Calculated properties

PBEsol+D3 run on GaAl3P3As (space group Pmm2) finished: calculated bandgap energy = 1.32 eV
HSE06 run on Li2Al4NbVN8 (space group P21) finished: calculated bandgap energy = 2.77 eV
HSE06 run on Rb2Cu2HfSe4 (space group C2/m) finished: calculated bandgap energy = 0.64 eV
G0W0 with spin-orbit coupling run on orthorhombic ε-Ga2O3 finished: calculated bandgap energy = 4.96 eV [expt.: band gap 4.9 eV (κ)]
HSE06 run on K2Au2UTe4 (space group C2/m) finished: calculated bandgap energy = 0.93 eV
r²SCAN run on CsRb2HgH5 (space group I4/mcm) finished: calculated bandgap energy = 3.27 eV
HSE06 run on FeCoAs (space group P-62m) finished: calculated bandgap energy = 0.00 eV
r²SCAN run on ZnAuAlTe4 (space group I-4) finished: calculated bandgap energy = 0.00 eV
PBEsol run on Fe3Al2Si (space group P-3m1), (0001)-plane biaxial strain: +2% finished: calculated bandgap energy = 0.00 eV
HSE06 run on NiNb2O6 (space group P-1) finished: calculated bandgap energy = 4.12 eV [expt.: NiNb2O6 (columbite-type orthorhombic, Pbcn): band gap 2.2 eV]
HSE06 run on VOCl (space group Pmmn) finished: calculated bandgap energy = 3.03 eV [expt.: band gap 2.1 eV]
PBE0 run on MgPb3Sn2Se6 (space group C2/m), at 4 gigapascals (remark: doubtful: the k-mesh, or the interpolation on it, may be too coarse) finished: calculated bandgap energy = 0.65 eV
HSE06 run on β-Sr2SiO4 finished: calculated bandgap energy = 6.34 eV
HSE06 run on HgWO4 (space group C2/c) finished: calculated bandgap energy = 3.66 eV
r²SCAN run on MgCd3S4 (space group Pmn21) finished: calculated bandgap energy = 2.20 eV
DD-RSH-CAM with spin-orbit coupling run on Zn4TeSe3 (space group R3m) finished: calculated bandgap energy = 1.70 eV
PBEsol run on Ti2Nb2C3 (space group C2/m), (001) surface plane, 5.3-Å-thick slab finished: calculated bandgap energy = 0.00 eV
r2SCAN+D3(BJ) run on Al2NP (space group R3m), (0001)-plane biaxial strain: -3.6%, cell clamped out of plane finished: calculated bandgap energy = 0.00 eV
HSEsol+SOC run on Zn2InHgAl2 (space group P4mm) finished: calculated bandgap energy = 0.00 eV
HSE06 run on Tl2AgScCl6 (space group R-3) finished: calculated bandgap energy = 4.57 eV
HSE06 run on Cd6TiO8 (space group Fm-3m) finished: calculated bandgap energy = 1.67 eV
r2SCAN+rVV10 run on ZnFe2Te4 (space group I-4) finished: calculated bandgap energy = 0.40 eV
r²SCAN run on Y5Ru4Pt (space group P4/mmm) finished: calculated bandgap energy = 0.00 eV
DSH run on MgCdO2 (space group I-42d) finished: calculated bandgap energy = 3.61 eV